Formula & Symmetry & Method & Resistivity rise at 300 K [% per K] & Resistivity at 77 K [μΩ cm] & Resistivity of 8nm wire along best of three axes at 300 K [μΩ cm] & Current weighted mean free path at 300 K [nm] & Drude lifetime at 300 K [fs] & Electronic thermal conductivity by Wiedemann Franz at 300 K [W/(m K)] \\
\hline
L12 YPt₃ & Pm-3m & r2SCAN & 0.35 & 2.9 & 26 & 11 & 13 & 51 \\
PtCu₃ & Pm-3m & PBEsol with spin–orbit coupling & 0.36 & 0.70 & 14 & 24 & 29 & 170 \\
LaPt₄In & F-43m & PBEsol with spin–orbit coupling & 0.34 & 20 & 110 & 3.0 & 6.6 & 8.4 \\
SrPd3Ag2 & P6/mmm & r2SCAN & 0.34 & 2.4 & 28 & 19 & 23 & 65 \\
mitrofanovite Pt₃Te₄ & R-3m & r2SCAN & 0.35 & 3.7 & 32 & 12 & 15 & 39 \\
Sr₄Rh & Cmce & r2SCAN & 0.34 & 4.8 & 52 & 15 & 34 & 34 \\
D024 DyAl₃ & - & r2SCAN & 0.38 & 1.5 & 30 & 17 & 19 & 57 \\
SrPdGa3 & Cmcm & r2SCAN & 0.35 & 3.9 & 39 & 11 & 13 & 33 \\